Calculated properties

| Formula | Symmetry | System | Theory | Result |
|---|---|---|---|---|
| Rh2GeSb | Pmc21 | (110) surface, ending in GeSb over Rh | r2SCAN | outward shift δz of outer Sb atoms with respect to mid-slab 0.07 Å; outward shift δz of outer Ge atoms with respect to mid-slab -0.45 Å |
| (110) AgPtGaO4 surface | Imma, No. 74 | outermost layer half a plane of Ag, subsurface 2 O | r2SCAN | outward shift δz of outer Ag atoms with respect to mid-slab -0.34 Å |
| (100) Mg3PdGa3 surface | C2/m, No. 12 | outermost layer half a plane of Mg, subsurface Pd | r2SCAN | outward shift δz of outer Mg atoms with respect to mid-slab -0.06 Å |
| (100) HfSnO4 surface | Cmmm, No. 65 | outermost layer O, subsurface HfSnO2 | r2SCAN | outward shift δz of outer O atoms with respect to mid-slab 0.00 Å |
| (111) CsCl-type LiHg surface | Pm-3m, No. 221 | outermost layer half a plane of Hg, subsurface Li | r2SCAN | outward shift δz of outer Hg atoms with respect to mid-slab -0.30 Å |
| (001) BaLaCuTe3 surface | Pnma, No. 62 | outermost layer Ba, subsurface Te | r²SCAN+rVV10 | outward shift δz of outer Ba atoms with respect to mid-slab -0.68 Å |
| (100) γ-Au5Zn8 surface | I-43m, No. 217 | outermost layer half a plane of Au, subsurface 2 Zn | r2SCAN | outward shift δz of outer Au atoms with respect to mid-slab -0.45 Å |
| (010) TiRu3O8 surface | Immm, No. 71 | outermost layer O, subsurface O and TiRu3O4 | r2SCAN | outward shift δz of outer O atoms with respect to mid-slab -0.06 Å |
| (110) Sc2WO6 surface | P4_2/mnm, No. 136 | outermost layer O, subsurface 2 O | r2SCAN | outward shift δz of outer O atoms with respect to mid-slab 0.09 Å |
| Sr2GaAsSe5 | Cmc21 | (010) surface, ending in half a plane of Se over Se | r²SCAN+rVV10 | outward shift δz of outer Se atoms with respect to mid-slab 0.00 Å |
| Ba2MgBi2 | Cmc21 | (100) surface, ending in Ba2MgBi2 over Ba2MgBi2 | r²SCAN+rVV10 | outward shift δz of outer Mg atoms with respect to mid-slab -0.08 Å |
| (101) YIrAl surface | Pnma, No. 62 | outermost layer YIr, subsurface Y | r2SCAN | outward shift δz of outer Ir atoms with respect to mid-slab -0.23 Å; outward shift δz of outer Y atoms with respect to mid-slab -0.05 Å |